Computed values

ScMgNb (P4/nmm) by r2SCAN => G-modulus 35 GPa, Young's modulus 89 GPa
Sc₆Hf₃Zr (P2₁/m, No. 11) by r2SCAN => PDOS(EF) of scandium 3d orbitals per eV per atom of Sc 0.89, PDOS(EF) of hafnium 5d orbitals per eV per atom of Hf 0.92, PDOS(EF) of zirconium 4d orbitals per eV per atom of Zr 1.23
TiSn₆F₁₆ (C2/c, No. 15) by r2SCAN+rVV10 => B0 24 GPa
YAgS₂ (P2/m, No. 10) by r2SCAN => elastic constant C44 33.2 GPa, elastic constant C55 11.1 GPa, elastic constant C66 7.2 GPa, elastic constant C15 -15.5 GPa, elastic constant C25 -9.9 GPa, elastic constant C35 -8.9 GPa